DFT results

crystal & symmetry & case & functional & remark & surface ionization energy [eV] \\
\hline
SrSi(AsO4)2 & #12 & (11-2) surface, terminated by O over O, from the bulk band edges & r²SCAN & - & 8.2 \\
InGa3O6 & #2 & (010) surface, terminated by O over InGaO3, from the bulk band edges & HSE & - & 7.7 \\
CsSmZnTe3 & #63 & (010) surface, terminated by Cs over 2 Te, from the bulk band edges & r2SCAN+rVV10 & 4f levels left out & 3.1 \\
MgFeCrO4 & Imma & (001) surface, ending in half a plane of Mg over Cr2O4, from the bulk band edges & r2SCAN+U & - & 5.0 \\
SrCaO2 & #123 & (110) surface, 17.4-Å-thick slab & DFT-LDA & - & 3.5 \\
Ba12Cl5F19 & #189 & (10-10) surface, terminated by Cl over Ba, from the bulk band edges & r²SCAN & - & 6.9 \\
InTaF6 & #225 & (100) surface, terminated by F over InTaF4, from the bulk band edges & r²SCAN & - & 7.3 \\
Ba2CuScO4 & #123 & (101) surface & r²SCAN & - & 3.1 \\